DFT results

crystal; symmetry; case; method; remark; formation energy with the Fermi level at midgap [eV]
Ba2TiS4; Pnma; Ho on Ba's site, site 4c at 0.02 0.25 0.17, in the growth that favours it most; r2SCAN+rVV10 with HSE06 band edges; further charges may be stable; 0.93
orthorhombic Ca2Ge; -; Ge vacancy defect, at the defect's most favorable μ limit; r2SCAN with HSE06 band edges; further charges may be stable; 0.75
m-LaNbO4; -; N on the O site, 8f position, fractional coordinates 0.24, 0.47, 0.18, synthesis conditions most favouring the defect; r2SCAN with HSE06 band edges; -; 1.79
3C-SiC; F-43m; Si interstitial, at the defect's most favorable μ limit; r2SCAN with HSE06 band edges; further charges may be stable; 6.76